MgZnO2 (102) (space group No. 122) was studied in r2SCAN, where its surface formation energy equals 1.4 J m-2.
Ga2Al4O9 (0001) (space group No. 165) (Ga-terminated, with 3 O beneath, from the bulk band edges) was studied in r2SCAN, where its E_vac − E_VBM equals 6.7 eV.